At the r2SCAN meta-GGA level, ZnScCrS4 (Imma, no. 74) shows a modulus of elasticity in shear of 39.6 GPa, an E-modulus of 103 GPa, a Poisson's ratio of 0.30, a mass density of 3.58 g cm⁻³, a hydrostatic bulk modulus of 86.5 GPa and an A^U of 0.26. According to r2SCAN meta-GGA, Rb3BS3 (P21/c, no. 14) has a modulus of elasticity in shear of 8 GPa and an E-modulus of 21 GPa.